SnZr$_2$MgO$_6$ (space group P6$_3$/mcm); r2SCAN+rVV10; volume of the conventional unit cell (Z = 2) 297.0 Å³
WCuBa$_2$O$_6$ (space group I4/mmm); SevenNet-l3i5 (machine-learned potential); volume of the conventional unit cell (20 atoms) 284.3 Å³
Zn$_3$Si (space group Cmmm); BEEF-vdW; volume of the conventional unit cell (Z = 2) 124.5 Å³
η-Cu2In (space group P63/mmc); DFT-r2SCAN; volume of the conventional unit cell 89.46 Å³; number of atoms in the cell 6
Ca2ZrO4 (space group Pbam); SevenNet-l3i5 (machine-learned potential); volume of the conventional unit cell (Z = 2) 191.5 Å³
alpha-molybdenum disilicide (space group I4/mmm); DFT-r2SCAN; volume of the conventional unit cell 80.16 Å³; number of atoms in the cell 6
lutetium monoxide (space group P6$_3$/mmc); LAK; volume of the conventional unit cell (Z = 2) 53.96 Å³
AlIn$_4$P$_2$As$_3$ (space group R3m); DFT-PBEsol; volume of the conventional unit cell (hexagonal axes) 779.1 Å³; number of formula units Z 3
zirconium diselenide (space group Fm$\bar{3}$m); DFT (LDA); volume of the conventional unit cell 270.1 Å³; number of atoms in the cell 12; volume per atom 22.51 Å³
C$_{12}$H$_{10}$N$_2$PtS$_2$ (space group C2/c); r2SCAN+rVV10; volume of the conventional unit cell (Z = 4) 1169 Å³
In3GaTe2Se2 (space group R3m); PET-OMat-S+D3(BJ) (machine-learned potential); volume of the conventional unit cell (hexagonal axes) 739.4 Å³; number of formula units Z 3
ZrLiRbBr$_6$ (space group P$\bar{3}$1c); r2SCAN+rVV10; volume of the conventional unit cell (Z = 2) 616.3 Å³
Cd$_3$ZnSSeTe$_2$ (space group Pm); SevenNet-l3i5 (machine-learned potential); volume of the conventional unit cell 241.9 Å³; number of formula units Z 1
TiZrN$_2$ (space group P4/mmm); DFT-PBE; volume of the conventional unit cell 44.02 Å³; number of atoms in the cell 4; volume per atom 11.00 Å³
CsAg5Te3 (space group P42/mnm); revTPSS; volume of the conventional unit cell 955.1 Å³; number of formula units Z 4
Rb3TaSeTe3 (space group R3m); DFT-PBEsol; volume of the conventional unit cell (hexagonal axes) 961.4 Å³; number of formula units Z 3